DFT results

formula, space group, method, E_hull [meV per atom], E_coh per atom [eV per atom], D_calc [g/cm3]
orthorhombic Li₃Sr₂Br₇, Cmc2₁, r²SCAN+rVV10, 75, 3.60, 3.54
monoclinic Gd₄Se₃S₄, C2/m, r²SCAN+rVV10, 22, 5.52, 5.76